First-principles data

Calculations on RbDy$_{2}$Cl$_{7}$ (space group Pnma) (T/K = 300) with r2SCAN+rVV10 yield a lattice thermal conductivity κ$_{L}$ of an individual 100 nm crystallite along the a axis of 0.26 W m⁻¹ K⁻¹, a lattice thermal conductivity κ$_{L}$ of an individual 100 nm crystallite along the b axis of 0.93 W m⁻¹ K⁻¹ and a lattice thermal conductivity along the c axis within a single 100 nm grain of 0.65 W m⁻¹ K⁻¹.

Calculations on MnAl2Se3S (space group P1) (at 600 K) with r²SCAN yield a lattice thermal conductivity κ$_{L}$ of an individual 100 nm crystallite along the a axis of 1.9 W m⁻¹ K⁻¹, a lattice thermal conductivity κ$_{L}$ of an individual 100 nm crystallite along the b axis of 2.0 W m⁻¹ K⁻¹ and a lattice thermal conductivity along the c axis within a single 100 nm grain of 2.4 W m⁻¹ K⁻¹.

With r²SCAN, we obtain for La$_{2}$EuS$_{4}$ (space group I-42d) (T/K = 300) a lattice thermal conductivity κ$_{L}$ of an individual 100 nm crystallite along the a axis of 1.4 W m⁻¹ K⁻¹, a lattice thermal conductivity κ$_{L}$ of an individual 100 nm crystallite along the b axis of 1.4 W m⁻¹ K⁻¹ and a lattice thermal conductivity along the c axis within a single 100 nm grain of 1.5 W m⁻¹ K⁻¹.

Calculations on CaLaPS (space group R3m) (T/K = 600) with r2SCAN+rVV10 yield a lattice thermal conductivity κ$_{L}$ of an individual 100 nm crystallite along the a axis of 3.0 W m⁻¹ K⁻¹, a lattice thermal conductivity κ$_{L}$ of an individual 100 nm crystallite along the b axis of 3.0 W m⁻¹ K⁻¹ and a lattice thermal conductivity along the c axis within a single 100 nm grain of 1.5 W m⁻¹ K⁻¹.

With r²SCAN, we obtain for clinopyroxene CaZnGe2O6 (space group C2/c) (at 600 K) a lattice thermal conductivity κ$_{L}$ of an individual 100 nm crystallite along the a axis of 1.9 W m⁻¹ K⁻¹, a lattice thermal conductivity κ$_{L}$ of an individual 100 nm crystallite along the b axis of 1.7 W m⁻¹ K⁻¹ and a lattice thermal conductivity along the c axis within a single 100 nm grain of 2.7 W m⁻¹ K⁻¹.

Calculations on Hg$_{2}$GeO$_{4}$ (space group Fddd) (T/K = 300) with r2SCAN+rVV10 yield a lattice thermal conductivity κ$_{L}$ of an individual 100 nm crystallite along the a axis of 1.9 W m⁻¹ K⁻¹, a lattice thermal conductivity κ$_{L}$ of an individual 100 nm crystallite along the b axis of 1.1 W m⁻¹ K⁻¹ and a lattice thermal conductivity along the c axis within a single 100 nm grain of 3.9 W m⁻¹ K⁻¹.

Calculations on Ag$_{2}$Cu$_{2}$TeO$_{6}$ (space group C2/m) (T/K = 600) with r²SCAN yield a lattice thermal conductivity κ$_{L}$ of an individual 100 nm crystallite along the a axis of 1.8 W m⁻¹ K⁻¹, a lattice thermal conductivity κ$_{L}$ of an individual 100 nm crystallite along the b axis of 3.2 W m⁻¹ K⁻¹ and a lattice thermal conductivity along the c axis within a single 100 nm grain of 2.4 W m⁻¹ K⁻¹.

Calculations on BaCaMn$_{2}$O$_{5}$ (space group P4/mmm) (T/K = 600) with r2SCAN+U yield a lattice thermal conductivity κ$_{L}$ of an individual 100 nm crystallite along the a axis of 4.2 W m⁻¹ K⁻¹, a lattice thermal conductivity κ$_{L}$ of an individual 100 nm crystallite along the b axis of 4.2 W m⁻¹ K⁻¹ and a lattice thermal conductivity along the c axis within a single 100 nm grain of 2.1 W m⁻¹ K⁻¹.